- Ca2Sn3Bi3 [P-62m]: r2SCAN+rVV10 average net Bader charge per Ca atom 1.34 e, average net Bader charge per Sn atom -0.03 e, average net Bader charge per Bi atom -0.86 e
- Rb2DyAcSe4 [P2/m]: r2SCAN+rVV10 shifted to the HSE06 gap n(589 nm, E ⊥ ab) 2.25, refractive index at 589 nm for light polarized along b 2.38, refractive index at 589 nm for light polarized along a 2.40
- Hf3TiN [Pm-3m]: SevenNet-0 (machine-learned potential) longitudinal acoustic velocity (polycrystalline average) 4.660 km/s, transverse acoustic velocity v_T in polycrystalline form 2.105 km/s, elastic-constant Debye temperature T_D 269.4 K
- MgY2Cu2 (100) surface [P4/mbm], 7.6-Å-thick slab: r2SCAN+SOC workfunction 3.31 eV
- H2P2ZrO6 [P-3m1]: OFR2 (remark: doubtful: it includes the strain energy of another functional's geometry) ΔE_f -2.12 eV atom⁻¹
- Ti3C [R-3m]: DFT-PBEsol net spin moment 0.00 Bohr magnetons per atom
- MgS(100) [Fm-3m] with a Dy2O3(110) [Ia-3] overlayer: r2SCAN+rVV10 separation work 1.28 J/m², shortest nearest-neighbor distance across the interface 2.05 Å, interfacial dipole energy -2.04 eV
- Pb(SH)Br [C2/m]: DFT-HSE06 calculated E_g^dir 3.10 eV, calculated band-gap energy (incl. SOC) 2.54 eV, calculated direct band gap with SOC 2.76 eV
- CrPd6Sn [P4/mmm]: DFT-r2SCAN volume dependence of the magnetic moment, ∂ln m/∂ln V 0.65, hydrostatic bulk modulus 166 GPa
- glassy Al0.53Si0.47O1.198N0.358: a learned potential dens. 2.745 g/cm³, number of atoms per unit volume 81.768 atoms/nm³, coordination number averaged over all cations 4.168
- Cu2AlBSe4 [I-4]: DFT-r2SCAN mean on-site force constant Φ_ii of Cu 67 N/m, mean on-site force constant Φ_ii of Al 173 N/m, mean on-site force constant Φ_ii of B 178 N/m, mean on-site force constant Φ_ii of Se 175 N/m
- cadmium aluminate (CdAl2O4) [Imma]: r2SCAN+SOC direction-averaged hole mass m_h (harmonic mean) 1.141 mₑ